First-principles data

Q: What does r2SCAN give for TiMoN2 [Imm2]?
A: The magnetic moment per formula unit is 0.00 μB.

Q: What does r²SCAN+rVV10 give for Zr$_{3}$Sc [P6$_{3}$/mmc]?
A: The M$_{tot}$ is 0.00 μB per formula unit.

Task: estimate the PBEsol+SOC result for NiCo$_{3}$Mn$_{4}$ [P4/mmm].
Answer: net moment 16.57 μB/formula unit

Q: What does r2SCAN give for V$_{2}$O$_{3}$ [Ia$\bar{3}$] (remark: other calculations of this phase find no net moment)?
A: The net magnetic moment is 4.0 μB/formula unit.